DFT results

| Formula | Symmetry | Functional | Remark | Result |
|---|---|---|---|---|
| V2SnWS8 | Pmm2 | r²SCAN+D3(BJ) | - | volume of the unit cell 226.4 Å³; number of formula units Z 1 |
| La₃CBi | Pm3̄m, #221 | SOGGA | - | cell volume V 135.1 Å³; number of formula units Z 1 |
| Ta₃WO₆ | R3, #146 | r²SCAN | - | unit cell volume (hexagonal axes, 30 atoms) 337.6 Å³ |
| TlSc(AsO₄)₂ | I4̄m2, #119 | r²SCAN+rVV10 | - | cell volume V 291.8 Å³; number of atoms in the cell 24 |
| NiHgC₆N₆ | Fm3̄m, #225 | MACE-MPA-0 (machine-learned potential) | - | volume of the unit cell (Z = 4) 1236 Å³; volume per atom 22.08 Å³ |
| LiSrTeBr | R3̄m, #166 | r²SCAN+rVV10 | - | unit cell volume (hexagonal axes, Z = 6) 745.0 Å³; volume per atom 31.04 Å³ |
| diamond cubic Si | Fd-3m | LDA | - | volume of the conventional unit cell (8 atoms) 158.0 Å³ |
| Ti2TaFe | I4/mmm | MACE-MPA-0 (machine-learned potential) | - | cell volume V 248.9 Å³; number of atoms in the cell 16 |
| CrMnTe₂ | P3̄m1, #164 | MACE-MPA-0 (machine-learned potential) | doubtful: it relaxed to a cell whose proportions differ from the given one's by over 8% | unit cell volume (4 atoms) 93.86 Å³ |
| ZrW₂O₈ | P3̄m1, #164 | PET-OMat-S+D3(BJ) (machine-learned potential) | - | volume of the conventional unit cell 189.1 Å³; number of formula units Z 1 |
| Pt₂Ni₄Al₃Ge₃ | I4/mmm, #139 | HSE | - | unit cell volume (Z = 2) 310.2 Å³; volume per atom 12.93 Å³ |
| NaClF6 | R-3m | LDA | - | unit cell volume (hexagonal axes, 24 atoms) 310.6 Å³; volume per atom 12.94 Å³ |